{"formula": "Ni2SnGe", "sg": "#187", "xc": "DFT-r2SCAN", "V/N [A^3/atom]": 15.4}
{"formula": "MnAlGe", "sg": "#62", "case": "at T = 600 K", "xc": "DFT-r2SCAN", "third- to second-order force ratio F3/F2 in percent at classical thermal displacements": 27, "Γ_4ph as a percentage of Γ_total for heat-carrying phonons": 10, "percent of lattice heat conduction due to interband phonon tunneling": 17}
{"formula": "C16H14CaN2O4", "sg": "C2/c", "xc": "r2SCAN+rVV10", "magnitude of CQ(N) [MHz]": 4.44, "max. NQR freq. (N) [MHz]": 3.56}
{"formula": "Fe3Ir/a-HfO2", "xc": "r2SCAN with HSE06 band edges", "remark": "a learned potential made the glass; doubtful", "hole injection barrier [eV]": 3.507}